Formula  Space group  System  Functional  Remark  Result
orthorhombic CoSeS  Pmn2_1, No. 31  ferromagnetic  optB86b-vdW  -  total magnetic moment per atom 0.08 Bohr magnetons per atom
cubic Ti6IrPt  Pm-3, No. 200  -  r2SCAN  -  spectral reflectance R(λ) at 450 nm 51 %; spectral reflectance R(λ) at 550 nm 63 %; spectral reflectance R(λ) at 633 nm 65 %; spectral reflectance R(λ) at 650 nm 65 %
tetragonal Hf2AuAl  I4/mmm, No. 139  -  rSCAN  -  DOS within ~0.2 eV of EF 0.814 states/eV per atom; mean Fermi velocity ⟨vF⟩ 4.416 10⁵ m/s
Zr2NbVC2N2  Pmm2  1 + 1 superlattice  LDA  -  DOS within ~0.4 eV of EF 0.419 states/eV per atom
tetragonal Cs2AgCl7  I4/mmm, No. 139  -  r2SCAN+rVV10  -  bulk elastic modulus 19 GPa
Fe5Ge  P-3m1  no spin  LDA+SOC  -  DOS within ~0.2 eV of EF 2.063 states/eV per atom
orthorhombic UNiGe  Pnma, No. 62  -  r2SCAN  -  E_form -0.52 eV per atom
ZnV2O6  Pbcn  Nd on Zn's site  r2SCAN with HSE06 band edges  -  ZPL (h⁺ capture at q = 0) 2.87 eV; structural relaxation energy after a defect of charge 0 captures a hole 0.25 eV; ⟨ħω⟩ (h⁺ capture, initial q = 0) 84 meV; Huang–Rhys factor S (lower bound, hole capture, q = 0) 2.9; classical activation barrier to radiationless hole capture at a centre of charge 0 6.96 eV; PL band maximum ħω_max for radiative capture of a VBM hole in charge state 0 2.62 eV
Rb3W2Cl9  P63/mmc  (10-11) surface, ending in Cl over Rb, from the bulk band edges  r2SCAN+U+rVV10  -  surface ionization energy 5.82 eV
Ti6CuGa5  Cmmm  -  r2SCAN  -  shear modulus of elasticity 65.6 GPa; E 168 GPa; Poisson ratio (ν) 0.28; mass density 6.34 g/cm3; incompressibility K 125 GPa; elastic anisotropy index Aᵁ 1.2
Zr3Se4Te2  C2/m  -  OFR2  -  calculated energy band gap 0.00 eV
cubic ErCu3Fe4O12  Im-3, No. 204  -  r2SCAN+U  4f levels left out; 4f moments left out  calculated hydrostatic deformation potential of the lowest direct gap (dE/d ln V) 1.74 eV; log-log slope of magnetic moment versus volume 0.14; incompressibility K 213 GPa
Ba4LuMn3O12  R-3m  -  r2SCAN+U  -  local magnetic moment on Lu -0.05 μB
P63/mmc Os(10-11) on Pnma Ir2Si(010)  -  -  r2SCAN+rVV10  -  W_sep 5.64 J/m²; closest atomic contact across the interface 2.45 Å; work function difference (Os minus Ir2Si) 0.183 eV
orthorhombic Ca2PtO4  Cmmm, No. 65  -  r2SCAN  -  F_vib(50 K) 64 meV atom⁻¹; F_vib(100 K) 63 meV atom⁻¹; F_vib(200 K) 54 meV atom⁻¹; F_vib(298 K) 39 meV atom⁻¹; F_vib(600 K) -46 meV atom⁻¹; F_vib(1000 K) -214 meV atom⁻¹
Sr2Ca6P  Fm-3m  -  r2SCAN  -  E_form -0.31 eV per atom
cubic Y3AlO  Pm-3m, No. 221  -  r2SCAN  -  single-crystal elastic constant C11 161 GPa; single-crystal elastic constant C12 53.7 GPa; single-crystal elastic constant C44 55.3 GPa
cubic La12Ir6In  Im-3, No. 204  -  r2SCAN  -  average Bader charge of La 1.08 e; average Bader charge of Ir -1.75 e; average Bader charge of In -1.82 e
triclinic Se2F  P1, No. 1  -  r2SCAN+rVV10  -  single-crystal elastic constant C11 25.8 GPa; single-crystal elastic constant C12 12.7 GPa; single-crystal elastic constant C13 17.1 GPa; single-crystal elastic constant C22 23.4 GPa; single-crystal elastic constant C23 15.8 GPa; single-crystal elastic constant C33 42.7 GPa
orthorhombic Ba2Te2Se3S  Fmm2, No. 42  -  PBEsol  -  atomic volume 29.6 Å3/atom
orthorhombic Ca3Cr2O7  Cmc2_1, No. 36  -  r2SCAN+U  -  shear modulus of elasticity 81 GPa; E 209 GPa
KIrBeH6  P312  -  r2SCAN  -  atomic volume 10.5 Å3/atom
Co2HfSi  Fm-3m  -  r2SCAN  -  E_form -0.57 eV per atom
monoclinic KZrPS5  C2/m, No. 12  -  r2SCAN+rVV10  -  effective mass of electrons 1.60 m₀